First-principles data

Calculations on K2ThCl6 (I4/m) with r2SCAN+rVV10 yield a magnetic moment per formula unit of 0.00 μB.
Calculations on LiBO2 (I-42d) with rev-vdW-DF2 yield a total spin moment of 0.00 μB/formula unit.
Calculations on ScNb2Si2 (I4/mmm) with r2SCAN meta-GGA yield a total magnetic moment per formula unit of 0.00 μB.
With HSEsol, we obtain for HgZnAs4 (Pc) a net moment per formula unit of 0.00 μB.
With r2SCAN+rVV10, we obtain for BaNi2 (P21/m) a total magnetic moment of 1.15 μB/formula unit.
With r2SCAN meta-GGA, we obtain for Hf2FeAs2 (P63/mmc) a total magnetization of 0.00 μB per formula unit.
With r2SCAN meta-GGA, we obtain for Sc8ZnC4 (C2/m) a magnetic moment of 1.21 μB/formula unit.
Calculations on TaWB6 (P63/mmc) with r2SCAN meta-GGA yield a net moment of 0.00 μB/formula unit.
Calculations on ScNbF7 (I4/mmm) with r2SCAN+rVV10 yield a total magnetization of 0.00 μB per formula unit.
Calculations on KNiO2 (P-1) with r2SCAN meta-GGA yield a total spin moment per formula unit of 0.00 μB.
Calculations on TiReS4 (P-6m2) with r2SCAN meta-GGA (remark: another spin order may be lower) yield a total magnetization of 0.75 μB per formula unit.
Calculations on Mn2Pd6Ag (C2/m) with HSE03 (remark: not the ground state) yield a net moment per formula unit of 9.91 μB.
With r2SCAN meta-GGA, we obtain for Co3PtN (Pm-3m) a magnetic moment of 5.59 μB/formula unit.
With HSE03, we obtain for LiMn2O4 (Imma) (remark: not the ground state) a net magnetic moment of 7.0 μB/formula unit.
Calculations on Pt3CuAs8 (R-3) with r2SCAN meta-GGA yield a magnetic moment of 0.00 μB per formula unit.
Calculations on ThSi2-type USi2 with revPBE (remark: in its own antiferromagnetic order) yield a magnetic moment per formula unit of 0.00 μB.
With r2SCAN meta-GGA, we obtain for CoTi4S8 (C2/m) (remark: the magnetic order is undecided) a magnetic moment per formula unit of 1.46 μB.
Calculations on Co2TlAs2 (I4/mmm) with r2SCAN meta-GGA yield a total spin moment of 0.00 μB/formula unit.
With HSEsol, we obtain for LiYSe2 (R-3m) a total magnetic moment of 0.00 μB/formula unit.
With r2SCAN meta-GGA, we obtain for Sr2NiNbO6 (I4/m) (remark: the magnetic order is undecided) a magnetic moment per formula unit of 0.00 μB.
With r2SCAN meta-GGA, we obtain for YZnWO5 (Pbam) a magnetic moment of 0.00 μB/formula unit.
With r2SCAN meta-GGA, we obtain for HfPt4Zn3 (Pmma) a total magnetic moment per formula unit of 0.00 μB.
With r2SCAN meta-GGA, we obtain for Cu2BeSiS4 (I-4) a total magnetization of 0.00 μB per formula unit.
Calculations on MnFeCoNiB4 (Pmm2) with r2SCAN meta-GGA yield a total spin moment per formula unit of 0.94 μB.
Calculations on Li2ScNpSe4 (P2/m) with r2SCAN meta-GGA yield a magnetic moment per formula unit of 4.0 μB.
With r2SCAN+rVV10, we obtain for Au3Sn4 (R-3m) a net magnetic moment of 0.00 μB per formula unit.
Calculations on AgCrVO4 (Cmcm) with r2SCAN meta-GGA (remark: another spin order may be lower) yield a magnetic moment of 4.00 μB/formula unit.
Calculations on MgAlTiS4 (Imma) with r2SCAN meta-GGA yield a net moment per formula unit of 0.00 μB.
Calculations on Mn2AlC (P63/mmc) with r2SCAN meta-GGA yield a magnetic moment of 0.00 μB/formula unit.
Calculations on Fe2SeTe (P4mm) with rev-vdW-DF2 (remark: other calculations of this phase find no net moment) yield a net magnetisation per formula unit of 3.50 μ_B.
Calculations on Y2FeS4 (Cmc21) with r2SCAN+rVV10 yield a magnetic moment per formula unit of 0.00 μB.
With r2SCAN meta-GGA, we obtain for AgPdF6 (P-1) a total magnetic moment of 1.00 μB per formula unit.